Calculated properties

Task: estimate the PET-OMAD-S (machine-learned potential) result for AgBr$_3$INa$_3$ (Pm-3m) (remark: doubtful: the cell and its end members may not have kept one structure).
Answer: energy of mixing from Na4Br3I and Ag4Br3I in the Pm-3m structure 31.67 meV/atom